Computed values

Task: estimate the EAM (force field) result for Ag4CuNi4 (space group C2/m).
Answer: volume of the conventional unit cell 256.7 Å³ and number of atoms in the cell 18

Task: estimate the vdW-DF3-opt1 result for CdZrN2 (space group P3m1, no. 156).
Answer: volume of the conventional unit cell (Z = 1) 55.20 Å³